Computed values

With r2SCAN+rVV10, we obtain for hexagonal Gd₆FeBi₂ (P6̄2m, hexagonal) an interband ε2 (3 eV) of 12 and an interband ε2 (5 eV) of 8.3.
With DFT-r2SCAN, we obtain for tetragonal Hf₄RhZn₃ (P4/mmm, tetragonal) an interband ε2 (3 eV) of 13 and an interband ε2 (5 eV) of 9.6.
Calculations on orthorhombic DyAsS (Pnma, orthorhombic) with DFT-r2SCAN yield an interband ε2 (0.5 eV) of 22, an interband ε2 (0.75 eV) of 25, an interband ε2 (1 eV) of 21, an interband ε2 (1.25 eV) of 18, an interband ε2 (1.5 eV) of 19 and an interband ε2 (2 eV) of 15.
Calculations on orthorhombic YGa₂Al (Cmcm, orthorhombic) with DFT-r2SCAN yield an interband ε2 (3 eV) of 24 and an interband ε2 (5 eV) of 6.9.
Calculations on hexagonal Ca₂InBi₂ (P6₃/mmc, hexagonal) with r2SCAN+rVV10 yield an interband ε2 (3 eV) of 14 and an interband ε2 (5 eV) of 6.0.
With DFT-r2SCAN, we obtain for HfZrCu (P4/mmm) an interband ε2 (0.5 eV) of 66, an interband ε2 (0.75 eV) of 48, an interband ε2 (1 eV) of 38, an interband ε2 (1.25 eV) of 31, an interband ε2 (1.5 eV) of 29 and an interband ε2 (2 eV) of 20.
Calculations on cubic V₆FeSi (Pm3̄, cubic) with DFT-r2SCAN yield an interband ε2 (0.5 eV) of 114, an interband ε2 (0.75 eV) of 79, an interband ε2 (1 eV) of 68, an interband ε2 (1.25 eV) of 57, an interband ε2 (1.5 eV) of 49 and an interband ε2 (2 eV) of 31.
With DFT-r2SCAN, we obtain for rhombohedral PdAu₆ (R3̄m, rhombohedral) an interband ε2 (0.5 eV) of 47, an interband ε2 (0.75 eV) of 16, an interband ε2 (1 eV) of 12, an interband ε2 (1.25 eV) of 11, an interband ε2 (1.5 eV) of 10 and an interband ε2 (2 eV) of 10.
Calculations on hexagonal Ti₅As₃N (P6₃/mcm, hexagonal) with DFT-r2SCAN yield an interband ε2 (3 eV) of 14 and an interband ε2 (5 eV) of 10.
With DFT-r2SCAN, we obtain for ZrPdGa2 (Pnma) an interband ε2 (0.5 eV) of 49, an interband ε2 (0.75 eV) of 35, an interband ε2 (1 eV) of 32, an interband ε2 (1.25 eV) of 33, an interband ε2 (1.5 eV) of 27 and an interband ε2 (2 eV) of 30.
With DFT-r2SCAN, we obtain for orthorhombic Y₂NbRu₃ (Cmmm, orthorhombic) an interband ε2 (0.5 eV) of 34, an interband ε2 (0.75 eV) of 28, an interband ε2 (1 eV) of 27, an interband ε2 (1.25 eV) of 26, an interband ε2 (1.5 eV) of 28 and an interband ε2 (2 eV) of 21.
With DFT-r2SCAN, we obtain for Sr2RuTaO6 (Fm-3m) an interband ε2 (0.5 eV) of 0.65, an interband ε2 (0.75 eV) of 0.15, an interband ε2 (1 eV) of 0.05, an interband ε2 (1.25 eV) of 0.02, an interband ε2 (1.5 eV) of 0.00 and an interband ε2 (2 eV) of 0.00.